Computed values

Within HISS, CdPbS2 [R-3m, no. 166] is found to have a calculated minimum direct band gap of 2.061 eV. Within evGW0@r2SCAN, Br2H2Si [C2/c, no. 15] is found to have a calculated minimum direct band gap of 7.985 eV. BrCl3PdTl2 [Amm2, no. 38] (+0.8% [001] uniaxial strain) was studied in DSH+SOC, where its calculated minimum direct band gap equals 3.862 eV. Within GW (G0W0@HSE06), half-Heusler GeNiZr [F-43m, no. 216] is found to have a calculated minimum direct band gap of 1.960 eV. the (0 1 0) BiCuSe3Sr surface [P21/m, no. 11] (6.1 Å thick layer) was studied in DFT-HSE06, where its calculated minimum direct band gap equals 1.535 eV. B2NbO6Rb [R-3, no. 148] was studied in DFT-HSE06, where its calculated minimum direct band gap equals 3.832 eV. AgInSiSe4 [I-4] was studied in WC, where its calculated minimum direct band gap equals 1.109 eV. Within HSE06+D3, C8H8ClNO6 [P-1, no. 2] (at p = 6 GPa) is found to have a calculated minimum direct band gap of 3.758 eV and a mh* (harmonic average over directions) of 2.771 mₑ.